{"formula": "PtAl5", "sg": "P-3m1", "xc": "DFT (r2SCAN)", "lowest zone-centre optic mode frequency (negative when imaginary) [cm^-1]": 75.40}
{"formula": "Mg3Hg2ZnSe6", "sg": "P3m1", "xc": "DFT (r2SCAN)", "lowest zone-centre optic mode frequency (negative when imaginary) [cm^-1]": 17.24}
{"formula": "In2BiSbO8", "sg": "Immm", "xc": "DFT (r2SCAN)", "lowest zone-centre optic mode frequency (negative when imaginary) [cm^-1]": 74.38}
{"formula": "HfBi2", "sg": "P4/nmm", "xc": "hybrid DFT (HSE06)", "lowest zone-centre optic mode frequency (negative when imaginary) [cm^-1]": 47.91}
{"formula": "Sr2BiSb2", "sg": "Immm", "xc": "MACE-MPA-0 (machine-learned potential)", "lowest zone-centre optic mode frequency (negative when imaginary) [cm^-1]": 53.34}
{"formula": "GaIn3As4", "sg": "P-3m1", "xc": "SevenNet-l3i5 (machine-learned potential)", "lowest zone-centre optic mode frequency (negative when imaginary) [cm^-1]": 30.49}
{"formula": "Rb2KInBr4", "sg": "P2/m", "xc": "DFT (r2SCAN)", "lowest zone-centre optic mode frequency (negative when imaginary) [cm^-1]": 25.05, "orientationally averaged electronic relative permittivity ε_r,∞": 2.935, "n_avg (long-wavelength limit, mean over directions)": 1.713}
{"formula": "Ga5AlP4Sb2", "sg": "Pmm2", "case": "-1.5% (001) biaxial strain", "xc": "DFT (r2SCAN)", "lowest zone-centre optic mode frequency (negative when imaginary) [cm^-1]": 51.18}
{"formula": "MnZnSn", "sg": "P4/nmm", "case": "lattice fixed to that of MnZnGe", "xc": "SevenNet-0 (machine-learned potential)", "lowest zone-centre optic mode frequency (negative when imaginary) [cm^-1]": 97.88}
{"formula": "Na2MgSnBr6", "sg": "R3", "xc": "MACE-MPA-0 (machine-learned potential)", "lowest zone-centre optic mode frequency (negative when imaginary) [cm^-1]": 47.23}
{"formula": "V7Ir", "sg": "I4/mmm", "xc": "DFT (r2SCAN)", "lowest zone-centre optic mode frequency (negative when imaginary) [cm^-1]": 146.3}
{"formula": "Al4NP2As", "sg": "R3m", "case": "lattice fixed to that of Ga4NP2As", "xc": "GFN1-xTB (tight binding)", "lowest zone-centre optic mode frequency (negative when imaginary) [cm^-1]": 55.00}
{"formula": "AgI", "sg": "Cmme", "xc": "HSE06+D3(BJ)", "lowest zone-centre optic mode frequency (negative when imaginary) [cm^-1]": -37.05}
{"formula": "La2Sc2Ge2N", "sg": "I4/mmm", "xc": "DFT-PBEsol", "lowest zone-centre optic mode frequency (negative when imaginary) [cm^-1]": 86.29, "phonon resistivity ρ_ph perpendicular to c at T = 300 K [μΩ cm]": 109.0, "phonon-induced electrical resistivity in the c direction at 300 K [μΩ cm]": 103.8, "total EPC strength λ": 0.371, "electronic mean free path at T = 300 K [nm]": 2.362}
{"formula": "ordered Cd0.25Zn0.75Te", "sg": "R3m", "case": "uniaxially strained by +4.5% along [11-20]", "xc": "DFT (r2SCAN)", "lowest zone-centre optic mode frequency (negative when imaginary) [cm^-1]": 28.18}
{"formula": "Ru8Ge", "sg": "I4/mmm", "xc": "SevenNet-l3i5 (machine-learned potential)", "lowest zone-centre optic mode frequency (negative when imaginary) [cm^-1]": 79.03}